Calculated properties

DFT-r2SCAN run on NaInF4 (space group I41/amd) finished: magnetic moment = 0.00 μB/formula unit
DFT-PBE run on MoSi2 (space group P6222) finished: magnetic moment = 0.00 μB/formula unit
r2SCAN+rVV10 run on gallium aluminum antimonide (Ga3AlSb4) (space group No. 215) finished: magnetic moment = 0.00 μB/formula unit
DFT-PBEsol run on Pr2Hf2O5S2 (space group No. 139) (remark: another spin order may be lower) finished: magnetic moment = 4.00 μB/formula unit
DFT-r2SCAN run on La4AgTe3 (space group P2/c) finished: magnetic moment = 0.00 μB/formula unit
r2SCAN+rVV10 run on KGdGeS4 (space group No. 4) finished: magnetic moment = 0.00 μB/formula unit
DFT-PBE run on Li2AlGe (space group F-43m) finished: magnetic moment = 0.00 μB/formula unit
r2SCAN+rVV10 run on Bi3RuI2 (space group C2/m) finished: magnetic moment = 0.00 μB/formula unit
mBEEF run on intermetallic Co7Ag (space group No. 42) (remark: another spin order may be lower) finished: magnetic moment = 12.51 μB/formula unit
r2SCAN+U run on ZnAlCrO4 (space group Imma) finished: magnetic moment = 0.00 μB/formula unit
DFT-r2SCAN run on calcium aluminum oxide (Ca5Al6O14) (space group No. 36) finished: magnetic moment = 0.00 μB/formula unit
rSCAN run on FeCoF2Cl2 (space group No. 65) (remark: another spin order may be lower) finished: magnetic moment = 1.08 μB/formula unit
DFT-HSE06 run on Mn2PBr (space group No. 156) finished: magnetic moment = 0.00 μB/formula unit
DFT-HSE06 run on intermetallic BaCaPb (space group No. 62) finished: magnetic moment = 0.00 μB/formula unit
r2SCAN+rVV10 run on Cs2CaYbCl6 (space group Fm-3m) finished: magnetic moment = 0.00 μB/formula unit
DFT-r2SCAN run on intermetallic Fe6CoAl (space group No. 160) finished: magnetic moment = 16.97 μB/formula unit
r2SCAN+rVV10 run on ZnSnAsP (space group No. 9) finished: magnetic moment = 0.00 μB/formula unit
r2SCAN+D4 run on CH3Br (space group Cmc21) finished: magnetic moment = 0.00 μB/formula unit
DFT-PBE run on erbium iridium boride (Er2Ir5B4) (space group No. 69) (remark: 4f moments left out) finished: magnetic moment = 0.00 μB/formula unit
revTPSS run on ScMn2Co4Ga (space group P4/mmm) (remark: the magnetic order is undecided) finished: magnetic moment = 8.37 μB/formula unit
r2SCAN+U run on vanadium oxide (V3O4) (space group No. 109) finished: magnetic moment = 0.00 μB/formula unit
r2SCAN+rVV10 run on Na3W2Br9 (space group Cm) finished: magnetic moment = 0.00 μB/formula unit
DFT-r2SCAN run on intermetallic BaCeAu2Sn2 (space group No. 164) finished: magnetic moment = 0.00 μB/formula unit
DFT-r2SCAN run on Li3BaCaPN4 (space group No. 2) finished: magnetic moment = 0.00 μB/formula unit
r2SCAN+U run on KFeF4 (space group Cmcm) finished: magnetic moment = 0.00 μB/formula unit
DFT-HSE06 run on MgNiO2 (space group Pmmm) finished: magnetic moment = 0.00 μB/formula unit
DFT-r2SCAN run on Zn7Hf8SbF48 (space group No. 2) (remark: the magnetic order is undecided) finished: magnetic moment = 1.00 μB/formula unit
DFT-r2SCAN run on titanium beryllium silicide (TiBeSi) (space group No. 109) finished: magnetic moment = 0.00 μB/formula unit
DFT-HSE06 run on LiAlWMo2O8 (space group No. 36) finished: magnetic moment = 0.00 μB/formula unit
DFT-HSE06 run on KCu2AsS3 (space group No. 2) finished: magnetic moment = 0.00 μB/formula unit
r2SCAN+rVV10 run on rhenium bromide (ReBr4) (space group No. 12) finished: magnetic moment = 0.00 μB/formula unit
PBE+U run on nickel niobium oxide (NiNb2O6) (space group No. 60) finished: magnetic moment = 2.00 μB/formula unit